DFT results

PBEsol+U run on SrNiO3 (Pm-3m) (remark: doubtful) finished: volume of the unit cell (Z = 1) = 54.60 Å³
HISS run on La₂Sb (No. 129) finished: unit cell volume (Z = 2) = 201.0 Å³
r2SCAN meta-GGA run on La₃Ga₁₄Pb₂ (No. 139) finished: unit cell volume (38 atoms) = 839.4 Å³
PET-OMAD-S+D3(BJ) (machine-learned potential) run on ordered AgBr₀.₂₅Cl₀.₇₅ (No. 221) finished: cell volume V = 160.0 Å³, number of atoms in the cell = 8
r2SCAN0 run on Ni3Sn-type LaAl3 (P63/mmc) finished: volume of the conventional unit cell = 178.1 Å³, number of formula units Z = 2
PET-OMAD-S (machine-learned potential) run on Hg2Be2SSe3 (P3m1) finished: unit cell volume = 172.8 Å³, number of formula units Z = 1, volume per atom = 21.60 Å³
r2SCAN+rVV10 run on NbSeO₅ (No. 1) finished: volume of the conventional unit cell (14 atoms) = 190.3 Å³, volume per atom = 13.59 Å³
r2SCAN meta-GGA run on TiIrVO6 (P-421m) finished: volume of the unit cell = 185.6 Å³, number of formula units Z = 2, volume per atom = 10.31 Å³
r2SCAN meta-GGA run on KGaC (P63/mmc) finished: cell volume (Z = 2) = 108.0 Å³, volume per atom = 18.00 Å³
r2SCAN meta-GGA run on YAgAuZn (No. 216) finished: volume of the unit cell (Z = 4) = 311.0 Å³
r2SCAN meta-GGA run on Mg₃AlN (No. 221) finished: unit cell volume = 79.35 Å³, number of atoms in the cell = 5
r2SCAN+rVV10 run on Dy3Sb2Te (Immm) finished: cell volume V = 349.1 Å³, number of formula units Z = 2
DFT (PBE) run on Ti3Pt2NiGe3 (I-4m2) finished: volume of the conventional unit cell (18 atoms) = 306.3 Å³
DFT (PBEsol) run on TiWO₄ (No. 12) finished: unit-cell volume = 291.5 Å³, number of formula units Z = 4, volume per atom = 12.15 Å³
DFT (PBEsol) run on Au5Al2 (C2/c) finished: cell volume = 460.5 Å³, number of formula units Z = 4
SevenNet-l3i5 (machine-learned potential) run on In₃AlGa₂As₃Sb₃ (No. 157) finished: cell volume = 356.8 Å³, number of atoms in the cell = 12, volume per atom = 29.73 Å³
r2SCAN meta-GGA run on Fe₈Hg (No. 139) finished: unit cell volume = 230.7 Å³, number of atoms in the cell = 18, volume per atom = 12.82 Å³
vdW-DF3-opt2 run on AuClF (No. 15) finished: volume of the unit cell (12 atoms) = 239.2 Å³, volume per atom = 19.93 Å³
PET-MAD-S 1.6+D3(BJ) (machine-learned potential) run on ordered HgSe₀.₇₅S₀.₂₅ (No. 215) finished: unit cell volume (8 atoms) = 226.9 Å³, volume per atom = 28.37 Å³
r2SCAN+U run on VSb₃(PO₄)₄ (No. 6) finished: unit-cell volume = 321.8 Å³, number of formula units Z = 1, volume per atom = 13.41 Å³
HSE06 hybrid DFT run on LaLuV₂O₈ (No. 119) finished: cell volume V = 335.0 Å³, number of atoms in the cell = 24, volume per atom = 13.96 Å³
optB88-vdW run on In₂B₂PSb₃ (No. 156) finished: unit cell volume (8 atoms) = 194.4 Å³
DFT (PBE) run on niobium monosulfide (No. 62) finished: volume of the unit cell = 127.5 Å³, number of atoms in the cell = 8
PBE+D3(BJ) run on Sb₄SeS₃I₄ (No. 6) finished: volume of the unit cell (12 atoms) = 351.7 Å³, volume per atom = 29.31 Å³
r2SCAN+U run on Fe₂Ti₃O₈ (No. 96) finished: volume of the conventional unit cell = 608.4 Å³, number of atoms in the cell = 52
PET-MAD-S 1.6 (machine-learned potential) run on Mg₅Se₄Te (No. 119) finished: cell volume = 554.6 Å³, number of formula units Z = 2
SG4 run on BeZn₃Te₄ (No. 121) finished: unit cell volume = 419.6 Å³, number of atoms in the cell = 16
HSE06 hybrid DFT run on MnCO3 (R3) finished: cell volume V (hexagonal axes) = 1259 Å³, number of atoms in the cell = 120
r2SCAN+D3(BJ) run on technetium hexafluoride (No. 162) finished: unit cell volume = 91.89 Å³, number of formula units Z = 1
r2SCAN+D3(BJ) run on HfSeTe (No. 164) finished: unit-cell volume = 167.6 Å³, number of formula units Z = 2
r2SCAN meta-GGA run on Sc₂PtB₃C₃Bi (No. 146) finished: unit cell volume (hexagonal axes, Z = 3) = 424.2 Å³
MACE-MPA-0 (machine-learned potential) run on Sb3GaN4 (P3m1) finished: unit cell volume (8 atoms) = 129.2 Å³